Calculated properties

At the r2SCAN+rVV10 level, CrSe2 (P-3m1) shows a volume of the conventional unit cell of 60.75 Å³ and a number of formula units Z of 1.

According to PBEsol, InGa2B2P5 (R3m) has a volume of the conventional unit cell (hexagonal axes, 30 atoms) of 523.5 Å³.

According to r²SCAN, CaEuZn2Ge2 (P-3m1) has a volume of the conventional unit cell (Z = 1) of 133.2 Å³.

At the HSE06 level, Cs2CaZn2S4 (C2/m) shows a volume of the conventional unit cell of 486.6 Å³, a number of atoms in the cell of 18 and a volume per atom of 27.04 Å³.

According to PBEsol, Cs2Pt3Se4 (Fmmm) has a volume of the conventional unit cell of 1034 Å³, a number of formula units Z of 4 and a volume per atom of 28.73 Å³.

At the PBEsol level, MgGeO2 (R-3m) shows a volume of the conventional unit cell (hexagonal axes) of 134.9 Å³ and a number of formula units Z of 3.

According to r²SCAN, rock-salt LiCl (Fm-3m) (remark: doubtful) has a volume of the conventional unit cell (8 atoms) of 130.6 Å³.

According to r2SCAN+rVV10, InSb3Se6 (R3m) has a volume of the conventional unit cell (hexagonal axes) of 802.8 Å³, a number of formula units Z of 3 and a volume per atom of 26.76 Å³.

According to r²SCAN, Ta2Ga3 (P4/m) has a volume of the conventional unit cell (10 atoms) of 160.6 Å³.

According to PBEsol, Ba2LiIn7 (P-4m2) has a volume of the conventional unit cell (Z = 1) of 284.4 Å³.

At the r2SCAN+rVV10 level, Tl2Cd3Te4 (P-4m2) shows a volume of the conventional unit cell (9 atoms) of 308.3 Å³.

At the r²SCAN level, GaCoF6 (R-3) shows a volume of the conventional unit cell (hexagonal axes) of 277.6 Å³, a number of formula units Z of 3 and a volume per atom of 11.57 Å³.